Crystal & Symmetry & Functional & Result \\
\hline
zinc silicate (Zn2SiO4) & #55 & DFT (r2SCAN) & unit cell volume (Z = 2) 127.3 Å³; volume per atom 9.093 Å³ \\
Cd5ZnS3Se3 & P3m1 & DFT (r2SCAN) & cell volume (12 atoms) 313.6 Å³ \\
MgGa2GeO6 & #74 & DFT (r2SCAN) & cell volume (Z = 8) 821.6 Å³; volume per atom 10.27 Å³ \\
SrAgAu4 & #65 & DFT (PBEsol) & cell volume V (Z = 2) 252.1 Å³ \\
Sb6MoO12 & #148 & PBEsol0 & unit-cell volume (hexagonal axes, 57 atoms) 888.3 Å³; volume per atom 15.58 Å³ \\
Y2CBr2 & P-3m1 & optB86b-vdW & unit cell volume (5 atoms) 118.2 Å³; volume per atom 23.64 Å³ \\
RbZr4O2N3 & P-3m1 & DFT (r2SCAN) & unit cell volume 132.9 Å³; number of formula units Z 1; volume per atom 13.29 Å³ \\
SnGe2 & #141 & DFT (PBEsol) & cell volume V 320.3 Å³; number of formula units Z 4 \\
TiW3Al2C2 & #187 & DFT (PBEsol) & conventional cell volume (16 atoms) 210.2 Å³ \\
Ta2WN3 & #189 & MACE-MPA-0 (machine-learned potential) & cell volume 65.82 Å³; number of atoms in the cell 6; volume per atom 10.97 Å³ \\
ZnGeSn2O6 & #146 & DFT (LDA) & conventional cell volume (hexagonal axes, 30 atoms) 356.9 Å³ \\
BaGa3In & #107 & MS2 & unit cell volume (Z = 2) 240.6 Å³; volume per atom 24.06 Å³ \\
CuSbTeSe & #156 & HSE06+D3 & unit cell volume (4 atoms) 99.08 Å³ \\
Zr6PdIn & #139 & PET-OMat-S (machine-learned potential) & unit-cell volume 349.7 Å³; number of atoms in the cell 16 \\
Pb2PaO4I & #123 & r2SCAN+rVV10 & conventional cell volume (Z = 1) 149.3 Å³; volume per atom 18.66 Å³ \\
PbLa2S4 & #17 & r2SCAN+rVV10 & volume of the unit cell (Z = 4) 675.1 Å³ \\
Sc2Ru2Al & #71 & DFT (r2SCAN) & cell volume 175.6 Å³; number of atoms in the cell 10 \\
Ta3Tl & #123 & r2SCAN+SOC & volume of the unit cell (Z = 1) 75.33 Å³; volume per atom 18.83 Å³ \\
Tl3Cu3Ta2S8 & #5 & DFT (r2SCAN) & unit cell volume (32 atoms) 804.2 Å³ \\
BaLaAg10 & Pmmm & PET-MAD-S 1.6 (machine-learned potential) & volume of the conventional unit cell (12 atoms) 268.3 Å³ \\
ThZr2O6 & #162 & DFT (r2SCAN) & unit-cell volume (Z = 1) 128.7 Å³ \\
ordered Sn0.5Ge0.5S0.25Te0.75 & #160 & DFT (LDA) & cell volume (hexagonal axes) 628.1 Å³; number of atoms in the cell 24 \\
TlAlPAs & I41md & DFT (r2SCAN) & conventional cell volume (Z = 4) 332.9 Å³; volume per atom 20.80 Å³ \\
NbPd & #51 & DFT (PBEsol) & cell volume V (4 atoms) 63.18 Å³; volume per atom 15.80 Å³ \\